DFT results

| crystal | space group | method | result |
|---|---|---|---|
| orthorhombic SnSi₄ | Imma | GFN1-xTB (tight binding) | unit cell volume 474.5 Å³; number of formula units Z 4 |
| tetragonal LiBaNb₂O₆ | P4/mmm | r2SCAN meta-GGA | unit cell volume (10 atoms) 130.1 Å³ |
| Na2Nb2Se3Te | P3m1 | DFT-LDA | unit cell volume (8 atoms) 166.0 Å³ |
| vacancy-ordered double perovskite Cs2PbCl6 | Fm-3m | r2SCAN meta-GGA | unit cell volume 1173 Å³; number of formula units Z 4 |
| hexagonal ThIrSn | P-62m | r2SCAN meta-GGA | unit cell volume 204.3 Å³; number of formula units Z 3 |
| monoclinic K₂PbSTe | P2₁/m | DFT (PBEsol) | unit cell volume 379.9 Å³; number of formula units Z 2 |
| SrAg2GeTe4 | I222 | r²SCAN+rVV10 | unit cell volume 487.2 Å³; number of atoms in the cell 16 |
| orthorhombic TiVO₄ | C222₁ | r²SCAN+U | unit cell volume (24 atoms) 269.8 Å³; volume per atom 11.24 Å³ |